We ran PET-OMat-S (machine-learned potential) on Ga4PbSi in R3m, No. 160 and found that its unit-cell volume (hexagonal axes, Z = 3) is 402.9 Å³ and its volume per atom is 22.38 Å³.
We ran SG4 on Mo2BSn in P6_3/mmc, No. 194 and found that its unit-cell volume (8 atoms) is 117.7 Å³.
We ran r2SCAN+U on Ba2MnNbO6 in I4/mmm, No. 139 and found that its unit-cell volume is 269.2 Å³ and its number of formula units Z is 2.
When Ni2Cu in Immm is calculated with r2SCAN-L, the unit-cell volume is 66.04 Å³ and the number of atoms in the cell is 6.
We ran r2SCAN meta-GGA on Ni2PtSi4 in R-3m, No. 166 and found that its unit-cell volume (hexagonal axes) is 284.6 Å³, its number of formula units Z is 3 and its volume per atom is 13.55 Å³.
We ran HSE06 hybrid DFT on ordered Ta0.5Nb1.5Se1.5S1.5 in Pm, No. 6 and found that its unit-cell volume (10 atoms) is 190.3 Å³.
We ran DFT-LDA on ScYO3 in R3c and found that its unit-cell volume (hexagonal axes, 30 atoms) is 369.7 Å³ and its volume per atom is 12.32 Å³.
We ran optB88-vdW on B11 TiAg in P4/nmm and found that its unit-cell volume is 68.93 Å³ and its number of atoms in the cell is 4.
We ran MEAM (force field) on MnNi5 in P2/m, No. 10 and found that its unit-cell volume is 67.01 Å³ and its number of formula units Z is 1.
We ran rev-vdW-DF2 on NbReTe4 in Pmmn and found that its unit-cell volume (Z = 2) is 308.4 Å³.
When SrMg2Ti2O7 in Imm2, No. 44 is calculated with MACE-MPA-0 (machine-learned potential), the unit-cell volume (Z = 2) is 278.0 Å³.
We ran HSE06 hybrid DFT on ZrTiC2 in P-3m1, No. 164 and found that its unit-cell volume is 137.4 Å³ and its number of formula units Z is 3.
When Cd7SSe5Te in R3m, No. 160 is calculated with PET-OMat-S (machine-learned potential), the unit-cell volume (hexagonal axes) is 1008 Å³ and the number of atoms in the cell is 42.
When AlSeCl7 in R3m, No. 160 is calculated with r2SCAN+D4, the unit-cell volume (hexagonal axes, 27 atoms) is 910.2 Å³.
We ran MACE-MPA-0+D3(BJ) (machine-learned potential) on GeSiO4 in I-4, No. 82 and found that its unit-cell volume is 185.0 Å³ and its number of formula units Z is 2.
When orthorhombic Cu2ZnSiS4 is calculated with SCAN, the unit-cell volume is 284.3 Å³ and the number of formula units Z is 2.
We ran r2SCANh on Ba3Ti3O6(BO3)2 in P31m, No. 157 and found that its unit-cell volume is 256.2 Å³ and its number of atoms in the cell is 20.
We ran DFT (PBEsol) on Cu2ZnSnSTe3 in P1, No. 1 and found that its unit-cell volume (8 atoms) is 205.0 Å³.
When B4As3P in Cm, No. 8 is calculated with PET-OMAD-S (machine-learned potential), the unit-cell volume is 209.7 Å³ and the number of formula units Z is 2.
We ran GFN1-xTB (tight binding) on In6P4SbAs in Pm, No. 6 and found that its unit-cell volume is 334.4 Å³ and its number of formula units Z is 1.
We ran r2SCAN+rVV10 on CaAg2S2 in P-3m1 and found that its unit-cell volume (5 atoms) is 101.9 Å³.
We ran DFT (PBEsol) on AlInN2 in R-3m and found that its unit-cell volume (hexagonal axes) is 250.2 Å³ and its number of atoms in the cell is 24.
We ran r2SCAN+rVV10 on tetragonal AgInS2 and found that its unit-cell volume is 387.8 Å³, its number of formula units Z is 4 and its volume per atom is 24.24 Å³.
We ran DFT (PBEsol) on V3Cr in Fm-3m, No. 225 and found that its unit-cell volume (16 atoms) is 198.3 Å³.
We ran DFT (PBEsol) on FeSi-type RuSi and found that its unit-cell volume is 103.0 Å³, its number of formula units Z is 4 and its volume per atom is 12.88 Å³.
We ran DFT (PBEsol) on Na3ScF6 in Fm-3m, No. 225 and found that its unit-cell volume (40 atoms) is 576.6 Å³.
When TiWC2 in P6_3/mmc, No. 194 is calculated with r2SCAN meta-GGA, the unit-cell volume (16 atoms) is 162.7 Å³.
When Ir in Im-3m is calculated with revTPSS, the unit-cell volume (2 atoms) is 29.12 Å³ and the volume per atom is 14.56 Å³.
We ran r2SCAN+U on KFeSi2O6 in P1, No. 1 and found that its unit-cell volume is 324.0 Å³, its number of formula units Z is 2 and its volume per atom is 16.20 Å³.
When HfFeGe in P-62m is calculated with DFT (PBEsol), the unit-cell volume is 132.0 Å³, the number of atoms in the cell is 9 and the volume per atom is 14.67 Å³.
When Nb3Au in Pm-3n is calculated with AM05, the unit-cell volume (8 atoms) is 138.1 Å³.
When Pt2AgS3 in P-3m1, No. 164 is calculated with DFT (PBEsol), the unit-cell volume (12 atoms) is 215.6 Å³ and the volume per atom is 17.97 Å³.